Li₄O₁₆Si₇ (Fmm2) / r²SCAN+rVV10 / net magnetic moment 0.00 μB per formula unit
Mn2Cr3O10 (P42/mnm) / r²SCAN+U (remark: the magnetic order is undecided) / net magnetic moment 0.00 μB per formula unit
Cu6GaO8 (Immm) / r²SCAN+U+rVV10 (remark: the magnetic order is undecided) / total magnetic moment 1.00 μB per formula unit
NbSnTi₂ (P4₂/mmc) / r2SCAN meta-GGA (remark: the magnetic order is undecided) / magnetic moment 1.78 μB per formula unit
AlMn₂N₃ (P3̄m1) / r²SCAN+rVV10 / magnetic moment 0.00 μB per formula unit
Hf₄S (P2/c) / r2SCAN meta-GGA / net magnetic moment 0.00 μB per formula unit
Cl₂NiPtS₂ (P2/m) / r²SCAN+rVV10 / total magnetic moment per formula unit 0.00 μB
CsLu₂O₄Rb (P2/c) / HSE06 hybrid DFT / magnetic moment 0.00 μB/formula unit